{"compound": "Pt6Cu2Al", "space_group": "P42/mnm", "method": "r2SCAN", "cell volume V (Z = 2) [Å³]": 255.4}
{"compound": "CaTaN₂", "space_group": "R-3m", "method": "r2SCAN", "cell volume V (hexagonal axes) [Å³]": 144.1, "number of atoms in the cell": 12}
{"compound": "LiTiPtGa", "space_group": "P4/nmm", "method": "PBEsol", "volume of the unit cell [Å³]": 117.9, "number of atoms in the cell": 8}
{"compound": "InGa₂BSb₄", "space_group": "R3m", "method": "r2SCAN", "unit cell volume (hexagonal axes, Z = 3) [Å³]": 663.7}
{"compound": "hafnium nitride (HfN)", "space_group": "F-43m", "method": "optB88-vdW", "conventional cell volume [Å³]": 117.8, "number of formula units Z": 4}
{"compound": "RePdP₂", "space_group": "Pmn2₁", "method": "r2SCAN+rVV10", "conventional cell volume [Å³]": 115.5, "number of atoms in the cell": 8, "volume per atom [Å³]": 14.44}
{"compound": "LaNiBi", "space_group": "F-43m", "method": "HISS+SOC", "unit cell volume (Z = 4) [Å³]": 298.4}
{"compound": "LiMnF₃", "space_group": "P6₃22", "method": "PBE", "remark": "not the ground state", "volume of the conventional unit cell (Z = 2) [Å³]": 112.4}
{"compound": "C15 LuFe₂", "space_group": "Fd-3m", "method": "HSE06", "volume of the conventional unit cell (24 atoms) [Å³]": 415.7, "volume per atom [Å³]": 17.32}
{"compound": "LiRhF₄", "space_group": "Cmmm", "method": "HSE06+D3(BJ)", "unit cell volume [Å³]": 131.6, "number of atoms in the cell": 12}
{"compound": "thallium(I) iodate (TlIO₃)", "space_group": "R3m", "method": "r2SCAN", "conventional cell volume (hexagonal axes, 15 atoms) [Å³]": 275.1}
{"compound": "Rb₂PtS₂", "space_group": "Immm", "method": "PET-MAD-S 1.6 (machine-learned potential)", "conventional cell volume (Z = 2) [Å³]": 264.6}
{"compound": "AuInGeS3", "space_group": "Cmcm", "method": "r2SCAN", "volume of the unit cell [Å³]": 518.4, "number of formula units Z": 4, "volume per atom [Å³]": 21.60}
{"compound": "Mn₅FeGe₃", "space_group": "P6₃/mcm", "method": "r2SCAN", "volume of the conventional unit cell [Å³]": 248.9, "number of atoms in the cell": 18, "volume per atom [Å³]": 13.83}
{"compound": "Sc₂InAl₂N₅", "space_group": "Immm", "method": "PET-OMat-S (machine-learned potential)", "unit cell volume (20 atoms) [Å³]": 215.0, "volume per atom [Å³]": 10.75}
{"compound": "Zr₄GaSi", "space_group": "I422", "method": "r2SCAN+SOC", "conventional cell volume [Å³]": 238.5, "number of atoms in the cell": 12, "volume per atom [Å³]": 19.88}
{"compound": "In₈N₇Sb", "space_group": "P-4m2", "method": "GFN1-xTB (tight binding)", "unit cell volume [Å³]": 297.0, "number of atoms in the cell": 16, "volume per atom [Å³]": 18.56}
{"compound": "Sn2SeTe", "space_group": "Pmm2", "method": "WC", "unit cell volume [Å³]": 117.8, "number of formula units Z": 1, "volume per atom [Å³]": 29.45}
{"compound": "Ta2CrWN4", "space_group": "Pm", "method": "PET-OMat-S (machine-learned potential)", "cell volume V [Å³]": 81.63, "number of atoms in the cell": 8}
{"compound": "Mg₂Sc₂MoWO₈", "space_group": "C2/m", "method": "r2SCAN", "remark": "not the ground state; doubtful: the cells may be in different spin or electronic states, so their differences needn't come from the stated change", "conventional cell volume [Å³]": 326.2, "number of formula units Z": 2, "volume per atom [Å³]": 11.65}
{"compound": "Zr₄InGa", "space_group": "C2/m", "method": "PBEsol", "unit cell volume [Å³]": 248.8, "number of formula units Z": 2}
{"compound": "Pb2Hf4O11", "space_group": "P-1", "method": "r2SCAN", "cell volume (34 atoms) [Å³]": 449.1}
{"compound": "Zr₅Sb₃", "space_group": "P6₃/mcm", "method": "r2SCAN", "unit-cell volume (Z = 2) [Å³]": 361.3}
{"compound": "3R-tantalum diselenide", "method": "rev-vdW-DF2", "unit-cell volume (hexagonal axes) [Å³]": 200.2, "number of formula units Z": 3}